Simulation summary

[r2SCAN+rVV10 with HSE06 band edges] TiN(100)/MoSe2 monolayer contact (remark: this method failed a lab check: a barrier's change between two contacts, against spectra): n-SBH = 0.214 eV, p-SBH = 1.59 eV
[r2SCAN+rVV10] rock-salt CaTe: cohesive energy = 4.29 eV per atom [lab value: cohesive energy = 662 kJ/mol, or 3.43 eV per atom (heats of formation)]
[r2SCAN meta-GGA] monoclinic Ca3La2N4 (C2/m, no. 12): atomic volume = 18 A^3/atom
[r2SCAN meta-GGA] tetragonal Y3Co2Ni (P4/mmm, no. 123): unscreened Drude plasma energy = 4.43 eV, minimum unscreened plasma energy over polarizations = 4.20 eV, lowest-energy plasmon = 10.39 eV, percentage of solar radiation absorbed by an opaque slab = 48 %, visible light transmittance of a 10 nm film = 30 %, width of the photon-energy range with hyperbolic dispersion = 0.00 eV
[r2SCAN+rVV10] monoclinic CsIn2Br4 (C2, no. 5): hull distance = 72 meV per atom, atomization energy per atom = 2.88 eV per atom, density = 4.43 g/cm3
[r2SCAN meta-GGA] orthorhombic Mg14AlSn (Amm2, no. 38): small-sphere absorption in water over the 400–700 nm range = 5.2 μm²/μm³, small-sphere absorption in water over the 700–1350 nm range = 1.2 μm²/μm³
[r2SCAN+rVV10] (11-20)-oriented trigonal AgC2N3 surface (P3_121, no. 152), N-terminated, with 2 C, 2 N, N, 2 Ag (out of Ag3C2N4) and 2 C beneath, from the bulk band edges: E_vac − E_CBM = 3.3 eV
[r2SCAN+rVV10] C12H20N6O2 (P-1): formation enthalpy = -0.2 eV per atom
[HSE12] (100)-oriented tetragonal SrLaGaO4 surface (I4mm, no. 107), 3.8 Å slab: theoretical lowest direct bandgap = 4.612 eV
[r2SCAN+rVV10] monoclinic La6SiAs2Se3 (C2/m, no. 12): ε1 at 633 nm = 5.6, imaginary part of the dielectric function at 633 nm = 4.4
[HSE06 hybrid DFT] cubic Bi3In2Ga3O12 (Ia-3d, no. 230): theoretical band gap Eg = 4.4 eV
[r2SCAN meta-GGA] Ti5Fe4In (P4/mmm): colour parameter L* = 76, CIELAB a* = 0.00, b* coordinate in CIELAB colour space = 2, C* (CIELAB color) = 2
[r2SCAN+U] fenaksite (KNaFeSi4O10), (010)-oriented surface, terminated by O (out of 3 O), with Si, 2 O (out of 3 O) and KO2 beneath: local moment on the iron atoms nearest the surface = 3.32 μ_B
[r2SCAN meta-GGA] Sr2B2O5 (P21/c): ε_STH − ε_VBM = 2.42 eV, self-trapping energy EST of a hole = 0.985 eV
[r2SCAN meta-GGA] tetragonal BaScAu (P4/nmm, no. 129): average Bader volume of Ba = 32.6 Å3, average Bader volume of Sc = 13.8 Å3, average Bader volume of Au = 44.2 Å3
[r2SCAN+rVV10 shifted to the HSE06 gap] CH2ClHgN5 (P21/c): index of refraction for b-polarized light (589 nm) = 1.81, refractive index n for 589 nm light polarised at 4° to the c axis = 1.99, refractive index n for 589 nm light polarised nearly normal to the b–c plane = 2.04